First-principles data

pyrite-type OsTe2; OFR2; unit-cell volume (12 atoms): 262.7 Å³
w-BN; optB88-vdW; unit-cell volume: 24.28 Å³; number of atoms in the cell: 4
La2Hf3N6 (space group I4/mmm); r²SCAN; unit-cell volume (22 atoms): 320.3 Å³; volume per atom: 14.56 Å³
Au5YCa4 (space group P4/mmm, #123); r²SCAN; unit-cell volume (Z = 1): 234.3 Å³; volume per atom: 23.43 Å³
SrNb5Se8 (space group C2/m); r²SCAN; unit-cell volume (Z = 2): 588.3 Å³
RuSbO4 (space group I4_1md, #109); r²SCAN; unit-cell volume (24 atoms): 270.5 Å³
NbSn3S3Se5 (space group Pm); rev-vdW-DF2; unit-cell volume: 299.5 Å³; number of formula units Z: 1; volume per atom: 24.96 Å³
zinc-blende BeSe; optB88-vdW; unit-cell volume (8 atoms): 138.8 Å³
NbCoO3 (space group R-3, #148); GGA-PBEsol (remark: not the ground state); unit-cell volume (hexagonal axes): 317.4 Å³; number of formula units Z: 6
Mo2V2O11 (space group C2/m, #12); r²SCAN; unit-cell volume (Z = 2): 405.0 Å³
CdPd2MgSr (space group I-4m2, #119); r²SCAN; unit-cell volume (10 atoms): 223.5 Å³
GaNi7As2 (space group I4/mmm, #139); r²SCAN; unit-cell volume: 246.3 Å³; number of formula units Z: 2; volume per atom: 12.32 Å³